Computed values

Compound, Space group, Functional, Result
Al2BiSbTe4, "P2/m, #10", PET-OMAD-S (machine-learned potential), unit cell volume (Z = 1) 216.4 Å³
Mn7Ge3O20, Cm, r2SCAN meta-GGA, unit cell volume (60 atoms) 732.6 Å³
GeRu2Mo4Se8, "P-1, #2", r²SCAN+rVV10, unit cell volume 298.9 Å³; number of formula units Z 1
fluorite cadmium(II) fluoride, -, vdW-DF-C09, unit cell volume (12 atoms) 158.6 Å³; volume per atom 13.22 Å³